YGa6Al5 (space group Cmmm)
functional: r2SCAN
ΔEf: -0.06 eV per atom

Sr2Rh4GeBi3 (space group P-4m2)
functional: r2SCAN
ΔEf: -0.50 eV per atom

La2NiPd3Sb4 (space group P-4m2)
functional: r2SCAN
ΔEf: -0.88 eV per atom

Cr47SnC48 (space group P-62m)
functional: r2SCAN
ΔEf: 0.15 eV per atom

Y2OsIr3 (space group R-3m)
functional: r2SCAN
ΔEf: -0.72 eV per atom

MgGa2GeN4 (space group Pmn2_1)
functional: r2SCAN
ΔEf: -0.69 eV per atom

Ag2CuAlO4 (space group P2/m)
functional: r2SCAN
ΔEf: -1.35 eV per atom

Ni7AlAs2Te2 (space group I4/mmm)
functional: r2SCAN
ΔEf: -0.29 eV per atom

Ag4AuZn10 (space group C2/m)
functional: r2SCAN
ΔEf: 0.00 eV per atom

NiSeS (space group P2_13)
functional: LDA
ΔEf: -0.40 eV per atom

Ag2RhCu (space group P4mm)
functional: PBEsol
ΔEf: 0.15 eV per atom

MnTa2O6 (space group P42/mnm)
functional: r2SCAN
ΔEf: -2.89 eV per atom

WAsO4 (space group Pmc21)
functional: r²SCAN+rVV10
ΔEf: -1.83 eV per atom

W2Mo3Si3 (space group Ibam)
functional: r2SCAN
ΔEf: -0.30 eV per atom

Ba3TiO5 (space group R3c)
functional: r2SCAN
ΔEf: -3.15 eV per atom

Li3Ag2AuGa4Al2O12 (space group C2/m)
functional: r2SCAN
ΔEf: -2.04 eV per atom

ZnAlBS4 (space group I-4)
functional: HSE06
ΔEf: -0.85 eV per atom

Mn2Pt5In (space group Pbam)
functional: r2SCAN
ΔEf: -0.60 eV per atom

MgYNi4 (space group F-43m)
functional: r2SCAN
ΔEf: -0.34 eV per atom

Ba4SbBr3 (space group P2/c)
functional: r²SCAN+rVV10
ΔEf: -1.84 eV per atom

USbTe (space group P4/nmm)
functional: r²SCAN+rVV10
ΔEf: -0.93 eV per atom

RbAsS3 (space group P21)
functional: r²SCAN+rVV10
ΔEf: -0.65 eV per atom

Rb2YNpO6 (space group Fm-3m)
functional: r2SCAN
ΔEf: -2.85 eV per atom

TiTaNb2Mo (space group P2_1/m)
functional: r2SCAN
ΔEf: -0.06 eV per atom